Simulation summary

DFT (LDA) predicts that SnHf2SiO8 (space group Immm) has a hole effective mass (harmonic mean over directions) of 1.543 m0.

LDA+SOC predicts that K₂MgZnAs₂ (space group No. 115) (remark: doubtful) has a hole effective mass (harmonic mean over directions) of 0.462 m0.

DFT-r2SCAN predicts that Ca₄SnGeTe₆ (space group No. 12) has a hole effective mass (harmonic mean over directions) of 0.307 m0, a G_VRH of 26.49 GPa, an aggregate Young's modulus Y (VRH) of 65.67 GPa, a Poisson's ratio (Hill) of 0.239, a polycrystalline P-wave velocity of 3.986 km s⁻¹ and an isotropic aggregate VS of 2.333 km s⁻¹.

DFT-r2SCAN predicts that Cd3BeSe4 (space group R3m) has a hole effective mass (harmonic mean over directions) of 0.303 m0, a G_VRH of 15.87 GPa, an aggregate Young's modulus Y (VRH) of 43.40 GPa, an elastic stiffness coefficient c11 of 71.08 GPa and an elastic stiffness coefficient c12 of 42.57 GPa.

GLLB-SC gives rutile tin(IV) oxide (space group No. 136) a hole effective mass (harmonic mean over directions) of 1.774 m0.

WC gives CsLiGeF6 (space group P312) (remark: doubtful) a hole effective mass (harmonic mean over directions) of 3.778 m0.

rev-vdW-DF2 predicts that Bi₄As₄Se₈TeS₃ (space group No. 6) (remark: doubtful: the gap is so narrow that the bands may be inverted) has a hole effective mass (harmonic mean over directions) of 0.234 m0.

BLYP predicts that Ba₄SrTe₅ (space group No. 139) has a hole effective mass (harmonic mean over directions) of 0.405 m0.

r2SCAN+rVV10 predicts that SnPt₃S₈ (space group No. 12) (remark: doubtful) has a hole effective mass (harmonic mean over directions) of 1.460 m0.

DFT (LDA) gives Ba₄PBr₅ (space group No. 71) a hole effective mass (harmonic mean over directions) of 2.390 m0.

r2SCAN+D3(BJ) predicts that a two-dimensional structure of Li₂UBr₆ (space group No. 163) (2 monolayers) (remark: not the ground state) has a hole effective mass (harmonic mean over directions) of 5.083 m0 and a maximum local spin moment of 1.957 Bohr magnetons.

MS-PBEl gives Ga₂F₃ (space group No. 12) (under 16 GPa) a hole effective mass (harmonic mean over directions) of 1.129 m0.

MS-B86bl gives PbP₂Te₄ (space group No. 166) a hole effective mass (harmonic mean over directions) of 0.188 m0.

DFT-r2SCAN predicts that SnZnTe₂ (space group No. 156) has a hole effective mass (harmonic mean over directions) of 0.233 m0.

TASK predicts that GaAl₃AsSb₃ (space group No. 160) has a hole effective mass (harmonic mean over directions) of 0.198 m0.

HSE06+D3 gives C₉H₃Cl₂NO₂S (space group No. 15) (under 1.5 GPa) (remark: doubtful) a hole effective mass (harmonic mean over directions) of 4.974 m0.

r2SCAN+D4 gives GaAl₃P₃Sb (space group No. 25) (remark: doubtful) a hole effective mass (harmonic mean over directions) of 0.368 m0.

TASK gives Mg₃TeS₂ (space group No. 36) (remark: doubtful) a hole effective mass (harmonic mean over directions) of 4.693 m0.

DFT (LDA) gives CH₇N₇O₄ (space group No. 7) (remark: doubtful) a hole effective mass (harmonic mean over directions) of 4.581 m0.

r2SCAN+rVV10 predicts that C₂H₆Hg (space group No. 14) (under 1 GPa) (remark: doubtful) has a hole effective mass (harmonic mean over directions) of 2.582 m0.

r2SCAN+D4 predicts that InGaSSe2 (space group Cc) has a hole effective mass (harmonic mean over directions) of 0.519 m0.

DFT (LDA) predicts that Rb₂KTlBr₄ (space group No. 10) (remark: doubtful) has a hole effective mass (harmonic mean over directions) of 1.074 m0.

DFT-PBEsol predicts that Ca₂AlGaO₅ (space group No. 8) (remark: doubtful) has a hole effective mass (harmonic mean over directions) of 1.309 m0.

OFR2 predicts that Rb₂PdF₃Br (space group No. 38) (remark: doubtful) has a hole effective mass (harmonic mean over directions) of 2.528 m0.